r²SCAN run on Ca2In (Cmcm) finished: energy difference ΔE with respect to the P-62m phase = 96.66 meV per atom